DFT results

CsRhF₄ (space group P1̄, no. 2) / DFT (r2SCAN) / band gap pressure coefficient: 16.5 meV/GPa / calculated band gap volume deformation potential: -0.33 eV / calculated derivative of the smallest direct gap with respect to ln V: -0.33 eV / bulk modulus: 20.1 GPa
Hf₇ZrO₁₆ (space group P1̄, no. 2) / hybrid DFT (HSE06) / calculated band gap: 5.61 eV